Computed values

DFT-PBEsol predicts that VF₂ (Fm-3m) has a unit cell volume of 131.8 Å³, a number of formula units Z of 4 and a volume per atom of 10.98 Å³.
DFT-PBEsol predicts that Ge3SnO8 (Pmmm) has a unit cell volume of 121.7 Å³ and a number of formula units Z of 1.
DFT-r2SCAN gives SrIn₂ZrN₄ (R3m) a unit cell volume (hexagonal axes) of 1086 Å³, a number of formula units Z of 9 and a volume per atom of 15.08 Å³.
EAM (force field) predicts that Ta₁₀PdPt (C2/m) has a volume of the unit cell of 429.3 Å³ and a number of formula units Z of 2.
HSEsol gives V₂FePd₅ (I4/mmm) (remark: doubtful: the run may have ended in a false, metastable or unconverged electronic or spin state) a unit cell volume (Z = 2) of 219.6 Å³.
DFT-r2SCAN predicts that AlTi₃N₄ (Pm-3m) has a conventional cell volume (Z = 1) of 74.16 Å³.
PET-OMat-S (machine-learned potential) predicts that MnFe₄PtNi₂ (Cm) has a unit-cell volume of 199.5 Å³ and a number of formula units Z of 2.
HSE06+D3 gives NbNCl (Pmmn) a unit-cell volume of 99.36 Å³, a number of formula units Z of 2 and a volume per atom of 16.56 Å³.
PET-OMat-S (machine-learned potential) predicts that GeRuSi (Pnma) has a volume of the unit cell of 180.5 Å³ and a number of atoms in the cell of 12.
r²SCAN+rVV10 predicts that K₃Ag₃Sb₂ (R-3m) has a unit cell volume (hexagonal axes) of 722.9 Å³ and a number of formula units Z of 3.
r²SCAN+rVV10+SOC gives B-Ta₂O₅ a unit-cell volume (Z = 4) of 330.3 Å³.
DFT-r2SCAN predicts that SnMoO₄ (P2₁3) has a volume of the unit cell of 393.8 Å³ and a number of formula units Z of 4.
WC gives NbTi₂C₃ (P-3m1) a volume of the unit cell of 61.94 Å³ and a number of atoms in the cell of 6.
r²SCAN+rVV10 gives Hf3TiSe7Te (P3m1) a unit cell volume of 302.3 Å³ and a number of formula units Z of 1.
PET-OMat-S (machine-learned potential) predicts that Ni₂AgIn (P-6m2) has a unit-cell volume (Z = 3) of 199.7 Å³.
DFT-r2SCAN gives Y₂Mg₃Ni₂ (Cmmm) a conventional cell volume of 301.1 Å³ and a number of atoms in the cell of 14.
DFT-r2SCAN gives NaYMg₃₀O₃₂ (P4/mmm) a unit cell volume of 611.8 Å³ and a number of formula units Z of 1.
PET-OMAD-S (machine-learned potential) gives Sn₄Ge₂PbSi (Pm) a volume of the conventional unit cell of 242.0 Å³ and a number of formula units Z of 1.
r²SCAN+rVV10 predicts that KCo2ScSe4 (P-3m1) has a cell volume V of 187.8 Å³ and a number of formula units Z of 1.
DFT-PBEsol gives Nb₂Si₂CGe₃ (Amm2) a volume of the conventional unit cell of 294.8 Å³ and a number of formula units Z of 2.
rev-vdW-DF2 predicts that WTiS₂Se₂ (P-6m2) has a unit cell volume of 118.2 Å³ and a number of atoms in the cell of 6.
DFT-PBE gives Pt2Ni2GeSi (P-6m2) a volume of the conventional unit cell of 79.99 Å³ and a number of atoms in the cell of 6.
PET-OMAD-S (machine-learned potential) gives MgCdZnPbS₄ (I-4) a cell volume V (Z = 2) of 394.2 Å³.
DFT-PBEsol gives La₂GaSi₃ (Pmm2) a cell volume of 128.0 Å³ and a number of atoms in the cell of 6.